{"compound": "V4ZnAsN2", "space_group": "P-6m2", "method": "r2SCAN", "resistivity–mean free path product along the worst axis [×10⁻¹⁶ Ω m²]": 45.7}
{"compound": "Ag2 C2 Ca1 O6", "space_group": "P-3, no. 147", "method": "HSE06", "calculated smallest direct gap [eV]": 4.82, "calculated band-gap energy (incl. SOC) [eV]": 3.92}
{"compound": "lanthanum nickel iridium germanide (La2Ni4IrGe3)", "space_group": "P-4m2, no. 115", "method": "r2SCAN", "iridium 5d occupation number per atom": 8.0, "DOS-weighted average of E − EF over occupied Ir 5d states [eV]": -2.88, "germanium 4s occupation number per atom": 1.4, "DOS-weighted average of E − EF over occupied Ge 4s states [eV]": -9.08, "germanium 4p occupation number per atom": 3.1, "DOS-weighted average of E − EF over occupied Ge 4p states [eV]": -3.31}
{"compound": "tantalum cobalt germanide (TaCoGe)", "space_group": "P4/nmm, no. 129", "system": "[001] axis strained by +1.5%, remaining dimensions unchanged", "method": "r2SCAN", "lowest q = 0 optical phonon frequency ν_opt (minus sign if imaginary) [1/cm]": 88.95}
{"compound": "iridium vanadium telluride (Ir2VTe6)", "space_group": "C2/m, no. 12", "method": "r2SCAN", "distance between the nearest iridium and tellurium atoms [Å]": 2.64, "distance between the nearest vanadium and tellurium atoms [Å]": 2.70}
{"compound": "Bi3 Sb1 Te6", "space_group": "P2_1/m, no. 11", "method": "r2SCAN+rVV10", "hull distance [meV per atom]": 43, "cohesive energy Ec [eV per atom]": 2.74, "D_calc [g/cm^3]": 7.07, "ΔEf with SOC [eV per atom]": -0.131}
{"compound": "copper titanium oxide (Cu3TiO4)", "space_group": "C2/m, no. 12", "method": "r2SCAN+U", "E_form [eV per atom]": -1.64}
{"compound": "As1 Ge2 S3 Sc6", "space_group": "C2/m, no. 12", "method": "r2SCAN", "density of states at the Fermi level [per eV per atom]": 0.20}
{"compound": "U-Os-Zn compound UOs2Zn20", "space_group": "Fd-3m, no. 227", "method": "r2SCAN", "magnetization M [μ_B/atom]": 0.00}
{"compound": "Ba3P4", "space_group": "Fdd2", "method": "GW (G0W0 from r2SCAN)", "calculated VBM–CBM gap [eV]": 1.29}
{"compound": "Fe-Ir-Rh compound FeIr2Rh", "space_group": "Pmm2, no. 25", "method": "BEEF-vdW", "remark": "not the ground state", "density of states N(E) averaged over approximately EF ± 0.4 eV [states/eV per atom]": 1.130, "spin polarization P close to the Fermi level [%]": -5.81, "highest spin moment of any atom [μ_B]": 2.544}
{"compound": "Rh2Ge on AlP(110)", "method": "r2SCAN", "interface energy E_int [J/m²]": 0.44}
{"compound": "body-centered cubic W(110) on a Zn(0001) substrate", "method": "r2SCAN+rVV10", "interface separation energy [J/m²]": 3.19, "shortest nearest-neighbour distance across the interface [Å]": 2.60, "work function of the film minus that of the substrate [eV]": 0.63}
{"compound": "chalcopyrite zinc tin arsenide", "space_group": "I-42d, no. 122", "measured": "Young's modulus = 97.7 GPa", "method": "revPBE+D3", "G_iso [GPa]": 31.5, "isotropic Young's modulus [GPa]": 80.9, "ν_iso": 0.283, "c11 [GPa]": 88.0, "c12 [GPa]": 49.2, "c13 [GPa]": 48.5}
{"compound": "Sc-Mg-Pd-Au compound Sc5Mg2Pd2Au", "space_group": "P4/mbm, no. 127", "method": "r2SCAN", "interband ε2 at 0.5 eV": 78, "interband ε2 at 0.75 eV": 57, "interband ε2 at 1 eV": 37, "interband ε2 at 1.25 eV": 22, "interband ε2 at 1.5 eV": 18, "interband ε2 at 2 eV": 16}
{"compound": "Ti3TaC2N2", "space_group": "R-3m", "method": "r2SCAN", "E_form [eV per atom]": -1.45}